Fe6Zn2C (P4/mmm) by r2SCAN → electric field gradient (EFG) Vzz at zinc nuclei 0.39 ×10²¹ V/m², Zn quadrupolar asymmetry parameter ηQ 0.00, Zn quadrupolar coupling magnitude 1.16 MHz, highest nuclear quadrupole resonance frequency of zinc 0.348 MHz, electric field gradient (EFG) Vzz at carbon nuclei 0.09 ×10²¹ V/m², C quadrupolar asymmetry parameter ηQ 0.00
MnRh2Te2Se2 (C2/m) by r2SCAN → electric field gradient (EFG) Vzz at tellurium nuclei -8.48 ×10²¹ V/m², Te quadrupolar asymmetry parameter ηQ 0.47, electric field gradient (EFG) Vzz at selenium nuclei -5.09 ×10²¹ V/m², Se quadrupolar asymmetry parameter ηQ 0.15
Ag₄Ba₂GaZn₃ (P4̄m2) by r2SCAN → electric field gradient (EFG) Vzz at barium nuclei 2.13 ×10²¹ V/m², Ba quadrupolar asymmetry parameter ηQ 0.86, Ba quadrupolar coupling magnitude 12.2 MHz, highest nuclear quadrupole resonance frequency of barium 6.79 MHz, electric field gradient (EFG) Vzz at gallium nuclei -1.50 ×10²¹ V/m², Ga quadrupolar asymmetry parameter ηQ 0.00
AgBiS₃Sr (P2₁/m) by r2SCAN+rVV10 → electric field gradient (EFG) Vzz at silver nuclei 4.74 ×10²¹ V/m², Ag quadrupolar asymmetry parameter ηQ 0.09, electric field gradient (EFG) Vzz at strontium nuclei 2.86 ×10²¹ V/m², Sr quadrupolar asymmetry parameter ηQ 0.05, Sr quadrupolar coupling magnitude 21.1 MHz, highest nuclear quadrupole resonance frequency of strontium 3.52 MHz